Simulation summary

At the r²SCAN+rVV10 level, Rb3HIBr (C2/m, monoclinic) shows an electrons per atom (filled shells, Br 4p) of 5.8 and a band centre from the valence band top (filled shells, Br 4p) of -3.01 eV.
According to DFT-r2SCAN, Hf6CuTe2 (P-62m) has an electrons per atom (filled shells, Hf 5d) of 3.3, a band centre from the Fermi level (filled shells, Hf 5d) of -2.11 eV, an electrons per atom (filled shells, Cu 3d) of 9.5, a band centre from the Fermi level (filled shells, Cu 3d) of -3.94 eV, an electrons per atom (filled shells, Te 5s) of 1.5 and a band centre from the Fermi level (filled shells, Te 5s) of -13.61 eV.
According to r²SCAN+rVV10, C14H18Cl2N6O6Pd (P-1, triclinic) has an electrons per atom (filled shells, Pd 4d) of 8.7, a band centre from the valence band top (filled shells, Pd 4d) of -1.53 eV, an electrons per atom (filled shells, C 2p) of 2.7, a band centre from the valence band top (filled shells, C 2p) of -5.70 eV, an electrons per atom (filled shells, O 2p) of 4.2 and a band centre from the valence band top (filled shells, O 2p) of -4.38 eV.
At the r²SCAN+U level, GdCr3(BO3)4 (R32, rhombohedral) shows an electrons per atom (filled shells, B 2p) of 1.0, a band centre from the valence band top (filled shells, B 2p) of -5.57 eV, an electrons per atom (filled shells, O 2p) of 5.0 and a band centre from the valence band top (filled shells, O 2p) of -3.92 eV.
At the r²SCAN+rVV10 level, potassium copper mercury bromide (KCuHg2Br6) (P1, triclinic) shows an electrons per atom (filled shells, K 3p) of 6.0, a band centre from the valence band top (filled shells, K 3p) of -13.45 eV, an electrons per atom (filled shells, Cu 3d) of 9.8, a band centre from the valence band top (filled shells, Cu 3d) of -0.63 eV, an electrons per atom (filled shells, Hg 5d) of 9.9 and a band centre from the valence band top (filled shells, Hg 5d) of -7.07 eV.
At the DFT-r2SCAN level, Am(BH4)2 (Fdd2, orthorhombic) shows an electrons per atom (filled shells, H 1s) of 0.9 and a band centre from the valence band top (filled shells, H 1s) of -6.55 eV.
According to DFT-r2SCAN, the La-Y-Pd-Ga compound LaYPdGa (Amm2, orthorhombic) has an electrons per atom (filled shells, Pd 4d) of 9.2, a band centre from the Fermi level (filled shells, Pd 4d) of -3.43 eV, an electrons per atom (filled shells, Ga 4s) of 1.2, a band centre from the Fermi level (filled shells, Ga 4s) of -6.30 eV, an electrons per atom (filled shells, Ga 4p) of 2.4 and a band centre from the Fermi level (filled shells, Ga 4p) of -1.68 eV.
According to DFT-r2SCAN, Fe3Al (Immm) has an electrons per atom (filled shells, Fe 3d) of 6.8, a band centre from the Fermi level (filled shells, Fe 3d) of -2.54 eV, an electrons per atom (filled shells, Al 3p) of 2.7 and a band centre from the Fermi level (filled shells, Al 3p) of -3.81 eV.
At the DFT-r2SCAN level, BiNiSe (Pmn21) shows an electrons per atom (filled shells, Bi 6s) of 1.9, a band centre from the Fermi level (filled shells, Bi 6s) of -11.17 eV, an electrons per atom (filled shells, Bi 6p) of 3.0, a band centre from the Fermi level (filled shells, Bi 6p) of -3.48 eV, an electrons per atom (filled shells, Ni 3d) of 8.8 and a band centre from the Fermi level (filled shells, Ni 3d) of -2.13 eV.
At the DFT-r2SCAN level, holmium indium germanide (Ho11In6Ge4) (I4/mmm, tetragonal) shows an electrons per atom (filled shells, Ho 5d) of 2.0, a band centre from the Fermi level (filled shells, Ho 5d) of -1.83 eV, an electrons per atom (filled shells, In 5s) of 1.1, a band centre from the Fermi level (filled shells, In 5s) of -5.57 eV, an electrons per atom (filled shells, In 5p) of 2.4 and a band centre from the Fermi level (filled shells, In 5p) of -1.99 eV.
At the r²SCAN+rVV10 level, barium tin sulfide (BaSn3S4) (Cmcm, orthorhombic) shows an electrons per atom (filled shells, Ba 5p) of 6.0, a band centre from the valence band top (filled shells, Ba 5p) of -13.19 eV, an electrons per atom (filled shells, Sn 5s) of 1.8, a band centre from the valence band top (filled shells, Sn 5s) of -6.02 eV, an electrons per atom (filled shells, Sn 5p) of 1.8 and an electrons per atom (filled shells, S 3p) of 4.8.
At the DFT-r2SCAN level, the Mg-Ir-Ga compound Mg2Ir2Ga (P4/mbm, tetragonal) shows an electrons per atom (filled shells, Ir 5d) of 8.4, a band centre from the Fermi level (filled shells, Ir 5d) of -3.00 eV, an electrons per atom (filled shells, Ga 4s) of 1.3, a band centre from the Fermi level (filled shells, Ga 4s) of -7.51 eV, an electrons per atom (filled shells, Ga 4p) of 2.6 and a band centre from the Fermi level (filled shells, Ga 4p) of -3.99 eV.
According to DFT-r2SCAN, the Li-Y-Bi compound Li3YBi2 (P-3m1, trigonal) has an electrons per atom (filled shells, Y 4d) of 1.9, an electrons per atom (filled shells, Bi 6s) of 1.7, a band centre from the Fermi level (filled shells, Bi 6s) of -11.18 eV, an electrons per atom (filled shells, Bi 6p) of 4.4 and a band centre from the Fermi level (filled shells, Bi 6p) of -2.67 eV.
At the DFT-r2SCAN level, Zr3Pt2 (P4/mbm) shows an electrons per atom (filled shells, Zr 4d) of 3.0, a band centre from the Fermi level (filled shells, Zr 4d) of -2.20 eV, an electrons per atom (filled shells, Pt 5d) of 8.8 and a band centre from the Fermi level (filled shells, Pt 5d) of -4.04 eV.
At the DFT-r2SCAN level, the Mg-Ag-Zn compound Mg3Ag3Zn2 (Immm, orthorhombic) shows an electrons per atom (filled shells, Ag 4d) of 9.9, a band centre from the Fermi level (filled shells, Ag 4d) of -5.54 eV, an electrons per atom (filled shells, Zn 3d) of 10 and a band centre from the Fermi level (filled shells, Zn 3d) of -7.76 eV.
At the r²SCAN+U+rVV10 level, cesium potassium manganese bromide (CsKMn2Br6) (C2/c, monoclinic) shows an electrons per atom (filled shells, Cs 5p) of 6.0, a band centre from the valence band top (filled shells, Cs 5p) of -6.58 eV, an electrons per atom (filled shells, K 3p) of 6.0, a band centre from the valence band top (filled shells, K 3p) of -11.61 eV, an electrons per atom (filled shells, Mn 3d) of 5.2 and a band centre from the valence band top (filled shells, Mn 3d) of -2.73 eV.